zirconium copper phosphide (Zr4CuP) [P4/mcc] | r2SCAN | minimum over directions of the phonon-limited resistivity ρ at 300 K (r2SCAN, with SOC correction if any): 42.93 μΩ cm